W on In's site next to Zn on Ga's site in InGaZnO4 in P2/m (an ordered alloy) was studied in DFT-HSE06, where its defect magnetic moment μ in the q = +2 state equals 0 μ_B, its defect magnetic moment μ in the q = +1 state equals 1 μ_B and its defect magnetic moment μ in the q = 0 state equals 2 μ_B.